crystal	space group	method	mean Bader basin volume (V) [Å³]	mean Bader basin volume (Fe) [Å³]	mean Bader basin volume (Ni) [Å³]	mean Bader basin volume (Si) [Å³]
cubic VFeNiSi	F-43m, cubic	DFT-r2SCAN	9.2	11.6	11.6	13.0